Calculated properties

compound, symmetry, functional, Sn 5p orbital occupancy per atom, occupied Sn 5p band center relative to the Fermi level [eV]
rhombohedral NiAu2Sn4 intermetallic, R-3m, r2SCAN meta-GGA, 2.6, -3.68